DFT results

Within a dielectric-dependent hybrid + SOC, Sr0.5Pb0.5TiO3/Sr0.5Pb0.5HfO3 on NdScO3(001) is found to have a valence-band offset (first layer minus the second layer) of 0.080 eV, a calculated bandgap of the first layer of 2.633 eV and a calculated bandgap of the second layer of 4.104 eV.
InP0.6875Sb0.3125/In0.6875Ga0.3125As on InAs(001) was studied in HSE06 + SOC, where its valence-band offset (first layer minus the second layer) equals 0.027 eV and its calculated bandgap of the second layer equals 0.205 eV.